Calculated properties

According to PBE, SnGe [I-4m2] has a unit cell volume of 97.78 Å³ and a number of formula units Z of 2.
At the r²SCAN level, Bi3 In5 O12 [Ia-3d] shows a unit cell volume (160 atoms) of 2322 Å³ and a volume per atom of 14.51 Å³.
According to PBEsol, Ge1 In2 O7 Si1 [Imma] has a unit cell volume (44 atoms) of 443.5 Å³.
According to r²SCAN, B1 CdS has a unit cell volume of 162.2 Å³ and a number of formula units Z of 4.